First-principles data

Calculations on PdSr4H3O3 (space group I4mm) with r2SCAN+rVV10 yield a conventional cell volume of 325.4 Å³, a number of formula units Z of 2 and a volume per atom of 14.79 Å³.
Calculations on Al3Cu2AgZr2Sc (space group Amm2) with hybrid DFT (HSE06) yield a conventional cell volume (18 atoms) of 313.3 Å³.
Calculations on In3Al5N4P4 (space group Cm) with DFT (PBE) yield a conventional cell volume (32 atoms) of 541.0 Å³ and a volume per atom of 16.90 Å³.
Calculations on cubic HgTe (space group F-43m) with DFT (r2SCAN) yield a conventional cell volume (8 atoms) of 284.7 Å³.
Calculations on Al2GdCeO6 (space group Pmc21) with DFT (PBE) yield a conventional cell volume (Z = 2) of 216.8 Å³.
With BEEF-vdW, we obtain for Pb2SnSiAs4 (space group I-4) a conventional cell volume of 465.7 Å³ and a number of formula units Z of 2.
With r2SCAN+rVV10, we obtain for VSnS3Se (space group Pm) a conventional cell volume of 129.7 Å³ and a number of formula units Z of 1.
Calculations on double perovskite OsBa2LiO6 with DFT (r2SCAN) yield a conventional cell volume of 531.2 Å³ and a number of formula units Z of 4.
With r2SCAN+rVV10, we obtain for Rb4Ag2H3I4F5 (space group P1) a conventional cell volume of 906.1 Å³ and a number of atoms in the cell of 36.
Calculations on NiAl2 (space group I4/mmm) with PET-MAD-S 1.6 (machine-learned potential) yield a conventional cell volume (12 atoms) of 179.7 Å³ and a volume per atom of 14.98 Å³.
Calculations on NiMo3C4 (space group Immm) with DFT (r2SCAN) yield a conventional cell volume (Z = 2) of 154.9 Å³.
Calculations on fcc La with DFT (LDA) yield a conventional cell volume of 140.0 Å³ and a number of atoms in the cell of 4.
With DFT (r2SCAN), we obtain for PbCs2Te2 (space group P21/c) a conventional cell volume (20 atoms) of 1012 Å³.
With revPBE+D3, we obtain for tetragonal Cd3P2 a conventional cell volume (Z = 8) of 920.0 Å³.
With DFT (PBE), we obtain for V2WHfO8 (space group P2) a conventional cell volume (12 atoms) of 150.4 Å³.
With DFT (r2SCAN), we obtain for NbTa2CN2 (space group Pm) a conventional cell volume of 70.22 Å³ and a number of atoms in the cell of 6.
Calculations on MoTa3 (space group P2/m) with DFT (LDA) yield a conventional cell volume (Z = 1) of 66.34 Å³.
With r2SCAN+U, we obtain for Ni2CaO5 (space group P-1) a conventional cell volume of 177.6 Å³ and a number of atoms in the cell of 16.
With EAM (force field), we obtain for Mg3Pd (space group Pm-3m) a conventional cell volume (4 atoms) of 81.06 Å³.
With DFT (r2SCAN), we obtain for HgMgS2 (space group R-3m) a conventional cell volume (hexagonal axes) of 289.6 Å³, a number of formula units Z of 3 and a volume per atom of 24.13 Å³.
With N12, we obtain for CdHg5S3Se3 (space group P3m1) a conventional cell volume (Z = 1) of 329.7 Å³.
With r2SCAN+rVV10, we obtain for HBO2 (space group Iba2) a conventional cell volume of 216.0 Å³ and a number of atoms in the cell of 32.
With EAM (force field), we obtain for Cu (space group Fm-3m) a conventional cell volume (4 atoms) of 47.24 Å³.
With rev-vdW-DF2, we obtain for In2Te3 (space group Fmm2) a conventional cell volume of 633.6 Å³ and a number of atoms in the cell of 20.